monoclinic NaCa<sub>2</sub>OsO<sub>6</sub> [P2<sub>1</sub>/c] | r²SCAN | formation energy relative to the convex hull 0.0 meV atom⁻¹ | atomisation energy per atom 5.22 eV atom⁻¹ | density of states at the Fermi level 0.16 per eV per atom | bare linear specific-heat coefficient γ<sub>b</sub> 3.7 mJ/(mol K²) | ρ<sub>calc</sub> 5.22 g/cc | heat of formation with spin-orbit effects included -2.181 eV atom⁻¹
tetragonal SrPd<sub>2</sub>GaGe [P4/nmm] | r²SCAN | formation energy relative to the convex hull 25 meV atom⁻¹ | atomisation energy per atom 4.09 eV atom⁻¹ | density of states at the Fermi level 0.54 per eV per atom | bare linear specific-heat coefficient γ<sub>b</sub> 6.35 mJ/(mol K²) | ρ<sub>calc</sub> 7.43 g/cc
Na3Ba7Pd2 [Cmmm] | r²SCAN | formation energy relative to the convex hull 21 meV atom⁻¹ | atomisation energy per atom 2.37 eV atom⁻¹ | density of states at the Fermi level 0.74 per eV per atom | bare linear specific-heat coefficient γ<sub>b</sub> 21.1 mJ/(mol K²) | ρ<sub>calc</sub> 3.34 g/cc
monoclinic NbV<sub>3</sub>Te<sub>8</sub> [Cm] | r2SCAN+rVV10 | formation energy relative to the convex hull 80 meV atom⁻¹ | atomisation energy per atom 3.93 eV atom⁻¹ | density of states at the Fermi level 0.32 per eV per atom | bare linear specific-heat coefficient γ<sub>b</sub> 9.0 mJ/(mol K²) | ρ<sub>calc</sub> 6.49 g/cc | heat of formation with spin-orbit effects included -0.464 eV atom⁻¹
tetragonal Y<sub>4</sub>SnBi<sub>2</sub> [I-42d] | r2SCAN+rVV10 | formation energy relative to the convex hull 48 meV atom⁻¹ | atomisation energy per atom 4.66 eV atom⁻¹ | density of states at the Fermi level 0.40 per eV per atom | bare linear specific-heat coefficient γ<sub>b</sub> 6.58 mJ/(mol K²) | ρ<sub>calc</sub> 7.31 g/cc | heat of formation with spin-orbit effects included -0.936 eV atom⁻¹
Sc4MgIr2Ga [R-3m] | r²SCAN | formation energy relative to the convex hull 49 meV atom⁻¹ | atomisation energy per atom 5.11 eV atom⁻¹ | density of states at the Fermi level 0.53 per eV per atom | bare linear specific-heat coefficient γ<sub>b</sub> 10.00 mJ/(mol K²) | ρ<sub>calc</sub> 7.58 g/cc | heat of formation with spin-orbit effects included -0.747 eV atom⁻¹
orthorhombic Y<sub>3</sub>TeO<sub>7</sub> [Cmcm] | r²SCAN | formation energy relative to the convex hull 125 meV atom⁻¹ | atomisation energy per atom 6.11 eV atom⁻¹ | density of states at the Fermi level 0.15 per eV per atom | bare linear specific-heat coefficient γ<sub>b</sub> 3.8 mJ/(mol K²) | ρ<sub>calc</sub> 5.63 g/cc | heat of formation with spin-orbit effects included -2.967 eV atom⁻¹
orthorhombic SrPdAl<sub>3</sub> [Cmcm] | r²SCAN | formation energy relative to the convex hull 13 meV atom⁻¹ | atomisation energy per atom 3.91 eV atom⁻¹ | density of states at the Fermi level 0.28 per eV per atom | bare linear specific-heat coefficient γ<sub>b</sub> 3.30 mJ/(mol K²) | ρ<sub>calc</sub> 4.41 g/cc
hexagonal BaRh<sub>3</sub>Si<sub>2</sub> [P6/mmm] | r²SCAN | formation energy relative to the convex hull 20 meV atom⁻¹ | atomisation energy per atom 5.47 eV atom⁻¹ | density of states at the Fermi level 0.25 per eV per atom | bare linear specific-heat coefficient γ<sub>b</sub> 3.54 mJ/(mol K²) | ρ<sub>calc</sub> 8.01 g/cc
orthorhombic Sc<sub>2</sub>PdGa<sub>3</sub> [Fmmm] | r²SCAN | formation energy relative to the convex hull 47 meV atom⁻¹ | atomisation energy per atom 4.21 eV atom⁻¹ | density of states at the Fermi level 0.57 per eV per atom | bare linear specific-heat coefficient γ<sub>b</sub> 8.04 mJ/(mol K²) | ρ<sub>calc</sub> 6.42 g/cc
monoclinic SrFeGe<sub>2</sub> [P2<sub>1</sub>/m] | r²SCAN | formation energy relative to the convex hull 116 meV atom⁻¹ | atomisation energy per atom 3.87 eV atom⁻¹ | density of states at the Fermi level 0.38 per eV per atom | bare linear specific-heat coefficient γ<sub>b</sub> 3.60 mJ/(mol K²) | ρ<sub>calc</sub> 5.73 g/cc
cubic PtGeBi [P2<sub>1</sub>3] | r²SCAN | formation energy relative to the convex hull 86 meV atom⁻¹ | atomisation energy per atom 4.19 eV atom⁻¹ | density of states at the Fermi level 0.43 per eV per atom | bare linear specific-heat coefficient γ<sub>b</sub> 3.06 mJ/(mol K²) | ρ<sub>calc</sub> 12.07 g/cc | heat of formation with spin-orbit effects included -0.209 eV atom⁻¹
SrSc2Zn9 [R-3m] | r²SCAN | formation energy relative to the convex hull 28 meV atom⁻¹ | atomisation energy per atom 2.24 eV atom⁻¹ | density of states at the Fermi level 0.54 per eV per atom | bare linear specific-heat coefficient γ<sub>b</sub> 15.4 mJ/(mol K²) | ρ<sub>calc</sub> 6.14 g/cc
orthorhombic La<sub>3</sub>Ga<sub>2</sub>Si<sub>3</sub> [Cmcm] | r²SCAN | formation energy relative to the convex hull 75 meV atom⁻¹ | atomisation energy per atom 4.67 eV atom⁻¹ | density of states at the Fermi level 0.45 per eV per atom | bare linear specific-heat coefficient γ<sub>b</sub> 8.40 mJ/(mol K²) | ρ<sub>calc</sub> 5.62 g/cc
tetragonal V<sub>2</sub>NiRh [I4/mmm] | r²SCAN | formation energy relative to the convex hull 38 meV atom⁻¹ | atomisation energy per atom 5.17 eV atom⁻¹ | density of states at the Fermi level 0.91 per eV per atom | bare linear specific-heat coefficient γ<sub>b</sub> 8.56 mJ/(mol K²) | ρ<sub>calc</sub> 8.75 g/cc
orthorhombic Pr<sub>2</sub>Zn<sub>5</sub>Pb [Cmcm] | r²SCAN (remark: 4f levels left out) | formation energy relative to the convex hull 6 meV atom⁻¹ | density of states at the Fermi level 0.41 per eV per atom | bare linear specific-heat coefficient γ<sub>b</sub> 7.68 mJ/(mol K²) | ρ<sub>calc</sub> 7.97 g/cc | heat of formation with spin-orbit effects included -0.460 eV atom⁻¹
U2Re2C3 [C2/m] | r²SCAN | formation energy relative to the convex hull 109 meV atom⁻¹ | atomisation energy per atom 7.16 eV atom⁻¹ | density of states at the Fermi level 0.49 per eV per atom | bare linear specific-heat coefficient γ<sub>b</sub> 7.98 mJ/(mol K²) | ρ<sub>calc</sub> 15.06 g/cc | heat of formation with spin-orbit effects included -0.200 eV atom⁻¹
SrMgRhCu [R3m] | r²SCAN | formation energy relative to the convex hull 74 meV atom⁻¹ | atomisation energy per atom 3.42 eV atom⁻¹ | density of states at the Fermi level 0.46 per eV per atom | bare linear specific-heat coefficient γ<sub>b</sub> 4.36 mJ/(mol K²) | ρ<sub>calc</sub> 5.11 g/cc
Cu6AlSi [P4/mmm] | r²SCAN | formation energy relative to the convex hull 22 meV atom⁻¹ | atomisation energy per atom 4.07 eV atom⁻¹ | density of states at the Fermi level 0.27 per eV per atom | bare linear specific-heat coefficient γ<sub>b</sub> 5.12 mJ/(mol K²) | ρ<sub>calc</sub> 7.66 g/cc
monoclinic Sc<sub>4</sub>SeS<sub>4</sub> [C2/m] | r²SCAN | formation energy relative to the convex hull 43 meV atom⁻¹ | atomisation energy per atom 5.51 eV atom⁻¹ | density of states at the Fermi level 0.44 per eV per atom | bare linear specific-heat coefficient γ<sub>b</sub> 9.27 mJ/(mol K²) | ρ<sub>calc</sub> 3.51 g/cc
monoclinic LaY<sub>2</sub>Co<sub>2</sub> [C2/c] | r²SCAN | formation energy relative to the convex hull 113 meV atom⁻¹ | atomisation energy per atom 4.31 eV atom⁻¹ | density of states at the Fermi level 0.91 per eV per atom | bare linear specific-heat coefficient γ<sub>b</sub> 10.70 mJ/(mol K²) | ρ<sub>calc</sub> 6.06 g/cc
tetragonal Zr<sub>2</sub>PdZn [P4/mmm] | r²SCAN | formation energy relative to the convex hull 74 meV atom⁻¹ | atomisation energy per atom 4.67 eV atom⁻¹ | density of states at the Fermi level 0.66 per eV per atom | bare linear specific-heat coefficient γ<sub>b</sub> 6.24 mJ/(mol K²) | ρ<sub>calc</sub> 7.94 g/cc
rhombohedral Cs<sub>4</sub>IrH<sub>6</sub> [R-3c] | r2SCAN+rVV10 | formation energy relative to the convex hull 60 meV atom⁻¹ | atomisation energy per atom 2.61 eV atom⁻¹ | density of states at the Fermi level 0.20 per eV per atom | bare linear specific-heat coefficient γ<sub>b</sub> 5.1 mJ/(mol K²) | ρ<sub>calc</sub> 4.01 g/cc | heat of formation with spin-orbit effects included -0.361 eV atom⁻¹
tetragonal Ti<sub>2</sub>FeGa<sub>2</sub> [I4<sub>1</sub>/amd] | r²SCAN | formation energy relative to the convex hull 75 meV atom⁻¹ | atomisation energy per atom 4.30 eV atom⁻¹ | density of states at the Fermi level 0.17 per eV per atom | bare linear specific-heat coefficient γ<sub>b</sub> 2.05 mJ/(mol K²) | ρ<sub>calc</sub> 6.36 g/cc